First-principles data

Formula & Symmetry & Theory & Result \\
\hline
trigonal Cd$_2$PtY$_3$ & P$\bar{3}$m1, No. 164 & r2SCAN meta-GGA & cell volume V (6 atoms) 144.1 Å³ \\
monoclinic Ta$_4$C$_3$ & C2/m, No. 12 & r2SCAN meta-GGA & cell volume V (Z = 2) 172.6 Å³ \\
rhombohedral Ga$_7$Ir$_3$Gd & R$\bar{3}$c, No. 167 & PBE+U & cell volume V (hexagonal axes) 1154 Å³; number of atoms in the cell 66 \\
orthorhombic AgCuCo$_6$ & Pmm2, No. 25 & DFT (PBEsol) & cell volume V 90.80 Å³; number of atoms in the cell 8; volume per atom 11.35 Å³ \\
rhombohedral AlCo$_2$Fe$_2$ & R$\bar{3}$m, No. 166 & DFT-LDA & cell volume V (hexagonal axes) 161.8 Å³; number of atoms in the cell 15 \\
tetragonal GaInZnSe$_4$ & I$\bar{4}$, No. 82 & r2SCAN meta-GGA & cell volume V (Z = 2) 360.2 Å³; volume per atom 25.73 Å³ \\
trigonal BTGS (Ba$_3$Ga$_3$TaSi$_2$O$_{14}$) & P321, No. 150 & r2SCAN meta-GGA & cell volume V 328.0 Å³; number of formula units Z 1 \\
cubic TiHg$_6$As$_4$Cl$_7$ & Pa$\bar{3}$, No. 205 & r2SCAN+rVV10 & cell volume V (72 atoms) 1773 Å³ \\
cubic mercury polonide (HgPo) & Fm$\bar{3}$m, No. 225 & HSE06 hybrid DFT & cell volume V (8 atoms) 241.8 Å³ \\
trigonal Au$_2$Ta$_2$N & P$\bar{3}$m1, No. 164 & r2SCAN meta-GGA & cell volume V 76.45 Å³; number of formula units Z 1 \\
cubic BTaO$_4$ & F$\bar{4}$3m, No. 216 & r2SCAN meta-GGA & cell volume V 438.3 Å³; number of formula units Z 4; volume per atom 18.26 Å³ \\
Y2MoN4 & P21 & r2SCAN meta-GGA & cell volume V (Z = 2) 212.8 Å³ \\